Simulation summary

crystal; symmetry; system; functional; magnetic moment per atom [Bohr magnetons per atom]
Zn2GaO2N; #160; -; HSE06; 0.0
BaMoF6; #148; sheared by +3.38% between the [11-20] and [0001] axes; r2SCAN; 0.2
CsVSSe2; #2; -; N12; 0.1
NaCl-type SnSb; -; -; r2SCAN; 0.0
TiCo2Cu; #225; -; r2SCAN; 0.0
Cd4Zn12S15; I-43m; -; r2SCAN+rVV10; 0.0
TlCoZrS3; #11; -; r2SCAN; 0.0
Chevrel phase EuMo6S8; -; -; r2SCAN; 0.4
KTlCu2F6; I422; -; r2SCAN+U; 0.0
LiNiCr(PO4)2; #31; -; r2SCAN+U; 0.0
CaC2-type BaO2; -; -; r2SCAN; 0.0